Calculated properties

With r2SCAN, we obtain for LaIr2Al3 (space group C2/m) an occupation n_5d per La atom of 2.1, an E$_F$-referenced center of mass of the occupied La 5d partial DOS of -2.72 eV, an occupation n_4f per La atom of 0.2, an E$_F$-referenced center of mass of the occupied La 4f partial DOS of -1.89 eV, an occupation n_5d per Ir atom of 8.2 and an E$_F$-referenced center of mass of the occupied Ir 5d partial DOS of -2.84 eV.
With r2SCAN, we obtain for Ag$_6$ZnAl$_3$ (space group No. 11) a plasma energy of 6.25 eV, a root mean square (RMS) electron velocity on the Fermi surface of 9.51 ×10⁵ m/s, a ρλ of 12.7 ×10⁻¹⁶ Ω m², a ħω_p,min of 5.49 eV, a max. plasma freq. of 7.12 eV and a resistivity–mean free path product along the best axis of 9.79 ×10⁻¹⁶ Ω m².